Simulation summary

N12 gives CuInI4 [I-4] (remark: doubtful: it relaxed to a cell whose proportions differ from the given one's by over 8%) a unit cell volume (12 atoms) of 549.3 Å³. r2SCAN+SOC gives Ta3Pd2 [I4/mmm] a unit cell volume of 166.9 Å³ and a number of atoms in the cell of 10. DFT-r2SCAN predicts that Na4NpO5 [I4/m] has a unit cell volume of 257.3 Å³, a number of formula units Z of 2 and a volume per atom of 12.86 Å³. DFT-r2SCAN predicts that MgLaAg2 [R-3m] has a unit cell volume (hexagonal axes, Z = 3) of 288.6 Å³ and a volume per atom of 24.05 Å³. PET-OMat-S (machine-learned potential) gives IrCu2Al3 [Fmm2] a cell volume V (24 atoms) of 336.1 Å³. DFT-r2SCAN predicts that CaThNi8B2 [P6/mmm] has a unit-cell volume (12 atoms) of 147.7 Å³. r2SCAN+rVV10 gives CsHf3ZrN5 [P63mc] a unit-cell volume of 274.8 Å³, a number of formula units Z of 2 and a volume per atom of 13.74 Å³. DFT-PBEsol gives MgZnS2 [P-4m2] a cell volume V (4 atoms) of 83.36 Å³ and a volume per atom of 20.84 Å³. DFT-r2SCAN gives Mg4In2O7 [P-1] a unit cell volume (39 atoms) of 421.6 Å³. r2SCAN+rVV10 predicts that Mn2Au3Sb3 [P31] has a unit-cell volume (Z = 3) of 562.1 Å³. DFT-PBEsol predicts that FeInPb [Ima2] has a unit cell volume (Z = 4) of 236.2 Å³ and a volume per atom of 19.68 Å³. PBEsol0+SOC gives Ba4SbICl4 [Cm] a unit cell volume of 746.7 Å³, a number of atoms in the cell of 20 and a volume per atom of 37.33 Å³. DFT-HSE06 predicts that Ti3Fe3Ir3In2Ga [Imm2] has a unit cell volume of 340.7 Å³ and a number of formula units Z of 2. r2SCAN+D3(BJ) gives ordered TiPtS3Te0.5Se0.5 [P1] a conventional cell volume (12 atoms) of 242.8 Å³. r2SCAN+rVV10 gives Ru3Al2Si3 [P-4n2] a conventional cell volume (32 atoms) of 438.1 Å³. r2SCAN+U predicts that FeGaAlRhO6 [P3m1] has a unit cell volume of 101.9 Å³, a number of atoms in the cell of 10 and a volume per atom of 10.19 Å³.